compound & symmetry & functional & result \\
\hline
Ti2PdNiSi4 & Pm & r2SCAN+rVV10 & unit cell volume 108.2 Å³; number of atoms in the cell 8 \\
In2Sn2O5 & P-4m2 & r2SCAN+rVV10 & volume of the conventional unit cell 135.7 Å³; number of formula units Z 1 \\
trigonal Ir$_{2}$Al$_{2}$Si & No. 164 & r2SCAN meta-GGA & unit cell volume 75.05 Å³; number of atoms in the cell 5 \\
trigonal Co$_{2}$Sn$_{3}$ & No. 164 & r2SCAN meta-GGA & volume of the unit cell 87.52 Å³; number of formula units Z 1; volume per atom 17.50 Å³ \\
YPbS2 & P4/mmm & DFT-LDA & unit cell volume 89.83 Å³; number of atoms in the cell 4 \\
TiSnS2Se2 & P-3m1 & r2SCAN+D3(BJ) & unit cell volume 136.4 Å³; number of atoms in the cell 6 \\
double perovskite Sr$_{2}$CaWO$_{6}$ & No. 14 & rVV10 & volume of the unit cell 284.2 Å³; number of atoms in the cell 20 \\
hexagonal Ta$_{4}$WN$_{5}$ & No. 187 & r2SCAN meta-GGA & unit cell volume (10 atoms) 106.5 Å³; volume per atom 10.65 Å³ \\